First-principles data

monoclinic aluminum niobate (AlNbO$_4$) (P2/c, #13) was studied in r2SCAN meta-GGA, where its shear modulus equals 94.6 GPa, its Young's modulus equals 248 GPa, its Poisson ratio equals 0.31, its density equals 5.07 g/cm³, its hydrostatic bulk modulus equals 211 GPa and its universal anisotropy index equals 0.58.

Within r2SCAN meta-GGA, YHf3N5 (Cmcm) is found to have a shear modulus of 133 GPa and a Young's modulus of 334 GPa.

Within r2SCAN meta-GGA, hexagonal LaAuGe (P6$_3$mc, #186) is found to have a shear modulus of 43 GPa and a Young's modulus of 111 GPa.

Within r2SCAN+rVV10, triclinic C$_{15}$H$_{11}$NO$_4$ (P-1, #2) is found to have a shear modulus of 6.2 GPa, a Young's modulus of 16.4 GPa, a Poisson ratio of 0.32, a density of 1.58 g/cm³, a hydrostatic bulk modulus of 14.0 GPa and a universal anisotropy index of 1.8.

Within r2SCAN meta-GGA, orthorhombic TaCrB$_3$ (Cmcm, #63) is found to have a shear modulus of 228 GPa, a Young's modulus of 530 GPa, a Poisson ratio of 0.16, a density of 9.78 g/cm³, a hydrostatic bulk modulus of 260 GPa and a universal anisotropy index of 0.10.

LaFeCoP2 (I-4m2) was studied in r2SCAN meta-GGA, where its shear modulus equals 82.6 GPa, its Young's modulus equals 206 GPa, its Poisson ratio equals 0.25, its density equals 6.63 g/cm³, its hydrostatic bulk modulus equals 131 GPa and its universal anisotropy index equals 0.56.

tetragonal Mo$_9$NiSi$_6$ (I-42m, #121) was studied in r2SCAN meta-GGA, where its shear modulus equals 116 GPa and its Young's modulus equals 302 GPa.

Within r2SCAN+rVV10, tetragonal AgIn$_2$PSe$_2$ (I-4m2, #119) is found to have a shear modulus of 17.0 GPa, a Young's modulus of 46.5 GPa, a Poisson ratio of 0.37, a density of 5.42 g/cm³, a hydrostatic bulk modulus of 58.8 GPa and a universal anisotropy index of 0.69.